Calculated properties

- monoclinic ZrO2 in P21/c, Cl on O's site next to N on O's site: DFT (r2SCAN) acceptor level (0/-1) above Ev 4.14 eV